Simulation summary

F-43m YPtSb(100) on P41212 TeO2(101) by r2SCAN+rVV10 with HSE06 band edges → valence offset (film less substrate) 2.97 eV, conduction offset (film less substrate) -0.51 eV